Simulation summary

| Formula | Symmetry | System | Method | Remark | Result |
|---|---|---|---|---|---|
| Ni4ZrHfB4 | Cmmm | sheared by +3.6% between the [001] and [010] axes | r2SCAN+SOC | - | density of states within about 0.2 eV of the Fermi level 0.509 states/eV per atom |
| Zr2InAl | P4/mmm | -0.5% biaxial strain in the (100) plane | PET-MAD-S 1.6 (machine-learned potential) | - | volume 20.4 Å³ per atom |
| SrSbAsO6 | P-31m | - | DFT-HSE06 | doubtful: it includes the strain energy of another functional's geometry | energy of formation -1.87 eV per atom |
| dibarium trisilicate (Ba2Si3O8) | P2_1/c | Gd_Ba center, crystallographic site 4e, x/a = 0.08, y/b = 0.23, z/c = 0.11 | r2SCAN with HSE06 band edges | - | unpaired electrons outside 4f shells (charge +1) 0.00; unpaired electrons outside 4f shells (charge 0) 1; unpaired electrons outside 4f shells (charge -1) 0.00 |
| Mg(0001) on Hf-ended SrHfO3(101) (orthorhombic perovskite structure) | - | - | r2SCAN+rVV10 | - | spacing 2.07 Å |
| Sn2Co2BaO7 | C2/m | - | r2SCAN+U | - | elastic constant (C11) 287 GPa; elastic constant (C12) 112 GPa; elastic constant (C13) 99.5 GPa; elastic constant (C22) 282 GPa; elastic constant (C23) 101 GPa; elastic constant (C33) 255 GPa |
| Cr3In2F8(01-1) slab | P-1 | outermost layer In (out of InF), subsurface F, F, Cr, InF, F, Cr, F, F (out of InF) and Cr | r2SCAN+U+rVV10 | - | outer atoms move out from slab middle (In) -3.34 Å |
| NbTi2C | C2/m | - | DFT-r2SCAN | - | phonon energy below which half of the resistivity at 77 K lies 12 meV |
| MgNiSiO4 | Pnma | - | r2SCAN+U | - | highest phonon frequency 1050 cm-1; highest longitudinal phonon frequency at gamma 1050 cm-1; mean phonon frequency 451 cm-1; Debye temperature of the mean phonon frequency 865 K; widest phonon gap 207 cm-1; zero point energy 83.8 meV/atom |
| hexagonal WSe2(0001)/rhombohedral CdCN2(01-12) heterointerface | - | - | r2SCAN+rVV10 with HSE06 band edges | - | valence offset (film less substrate) 0.53 eV; conduction offset (film less substrate) -1.65 eV |
| CoCe2K2O6 | C2/m | - | r2SCAN+U | - | effective density of valence states at 300 K 2.2e+20 per cm³; distance to the next valence band of its spin 0.27 eV; distance to the valence top of the other spin 0.13 eV |
| crystalline W3NbC4 on amorphous ZrO2 with 4.5 O/nm² between them | - | - | DFT-r2SCAN | a learned potential made the glass; this method failed its lab check | effective work function 4.069 eV |